RbNaCa2AsSb [P4mm] by PET-OMAD-S (machine-learned potential) → unit cell volume 207.3 Å³, number of atoms in the cell 6
Bi4S3 [R-3m] by r²SCAN+D3(BJ) → unit cell volume (hexagonal axes) 1202 Å³, number of atoms in the cell 42, volume per atom 28.62 Å³
TiAgCoAl [Pmmm] by PET-OMat-S (machine-learned potential) → unit-cell volume 59.04 Å³, number of formula units Z 1
BaSrAuGa [R3m] by vdW-DF3-opt1 → cell volume (hexagonal axes, Z = 3) 428.8 Å³
Ta3VO10 [Pm] by LDA → conventional cell volume 221.7 Å³, number of formula units Z 1
CrMn2Zn [P4/mmm] by r²SCAN → volume of the unit cell (4 atoms) 56.60 Å³
TeMoO6 [P4mm] by MACE-MPA-0 (machine-learned potential) → volume of the unit cell (Z = 1) 113.8 Å³, volume per atom 14.22 Å³
ZnIn4SnN6 [Cm] by SevenNet-0 (machine-learned potential) → cell volume V (Z = 2) 369.3 Å³, volume per atom 15.39 Å³
InGa4Sb5 [I-4] by r²SCAN → volume of the conventional unit cell 598.0 Å³, number of formula units Z 2
Sr3Ta2O8 [R-3m] by r²SCAN → cell volume (hexagonal axes) 617.0 Å³, number of formula units Z 3
Sc2InN3 [I4/mmm] by LDA → unit cell volume (Z = 2) 137.0 Å³
ordered LaPd2As1.5P0.5 [Amm2] by SevenNet-0 (machine-learned potential) → cell volume V 390.1 Å³, number of atoms in the cell 20
InGa6P2N2Sb3 [Cm] by GGA-PBEsol → unit cell volume (Z = 2) 577.9 Å³
beta-gallium(II) sulfide [P63/mmc] by vdW-DF-cx → cell volume V 172.8 Å³, number of atoms in the cell 8
ordered Ga0.75Al0.25N [Pm] by HSE → volume of the conventional unit cell (8 atoms) 88.96 Å³
Ta2O3Se [P3m1] by PBE+D3(BJ) → unit cell volume (Z = 1) 85.83 Å³
Sn2Pb3S2Se3 [R3m] by r²SCAN → unit-cell volume (hexagonal axes) 824.1 Å³, number of formula units Z 3
YScP [I4/mmm] by BEEF-vdW → volume of the conventional unit cell (12 atoms) 250.0 Å³
Sn5Te4 [P4/nmm] by r²SCAN+rVV10 → unit cell volume 2251 Å³, number of formula units Z 8
Pb3GeSn2 [Imm2] by SCAN → cell volume 429.5 Å³, number of atoms in the cell 12
Hg5Se4Te [I-4m2] by r²SCAN+D4 → unit cell volume 606.8 Å³, number of formula units Z 2, volume per atom 30.34 Å³
corundum-type Mg4Ta2O9 [P-3c1] by TPSS → volume of the conventional unit cell (Z = 2) 328.4 Å³
NiGe2O6 [P42/mnm] by r²SCAN → conventional cell volume 164.5 Å³, number of atoms in the cell 18
RbIF [I4/mmm] by HSE → volume of the conventional unit cell 375.4 Å³, number of formula units Z 4